DFT results

formula  symmetry  functional  result
In2BP3O12  P63/m, No. 176  r²SCAN  electric field gradient Vzz at In -0.80 ×10²¹ V/m²; In-site field-gradient asymmetry parameter 0.00; magnitude of the In quadrupole coupling constant 14.9 MHz; highest-frequency In NQR line 2.48 MHz; electric field gradient Vzz at B 2.38 ×10²¹ V/m²; B-site field-gradient asymmetry parameter 0.00
Pd4AgSn  C2/m, No. 12  r²SCAN  electric field gradient Vzz at Ag 4.94 ×10²¹ V/m²; Ag-site field-gradient asymmetry parameter 0.54; electric field gradient Vzz at Sn 5.24 ×10²¹ V/m²; Sn-site field-gradient asymmetry parameter 0.09